{"formula": "RbMnSe2O6", "sg": "P63mc", "xc": "PBE+U", "remark": "another spin order may be lower", "magnetic moment per formula unit [μB]": 4.0}
{"formula": "RuPdGe", "sg": "P4/nmm", "xc": "PBE", "remark": "doubtful", "magnetic moment per formula unit [μB]": 0.16}
{"formula": "Sr4Zr3TiO12", "sg": "P4/mmm", "xc": "r2SCAN", "magnetic moment per formula unit [μB]": 0.00}
{"formula": "CeCuAsH", "sg": "P-3m1", "xc": "r2SCAN", "magnetic moment per formula unit [μB]": 1.0}
{"formula": "Li4CaC18As", "sg": "P3m1", "xc": "r2SCAN", "magnetic moment per formula unit [μB]": 0.00}
{"formula": "rutile MnF2", "sg": "P42/mnm", "xc": "WC", "remark": "not the ground state", "magnetic moment per formula unit [μB]": 5.00}
{"formula": "ThMn2Si2", "sg": "I4/mmm", "xc": "r2SCAN", "magnetic moment per formula unit [μB]": 0.00}
{"formula": "LiIn5S8", "sg": "F-43m", "xc": "r2SCAN+rVV10", "magnetic moment per formula unit [μB]": 0.00}
{"formula": "ScMn4B3O10", "sg": "Cm", "xc": "PBE+U", "magnetic moment per formula unit [μB]": 0.00}
{"formula": "AgTa2Se4", "sg": "Pmm2", "xc": "r2SCAN", "magnetic moment per formula unit [μB]": 0.00}
{"formula": "SrRh2Ge4", "sg": "Pnma", "xc": "r2SCAN", "magnetic moment per formula unit [μB]": 0.00}
{"formula": "FePtPdCo", "sg": "I-4m2", "xc": "SOGGA", "magnetic moment per formula unit [μB]": 5.51}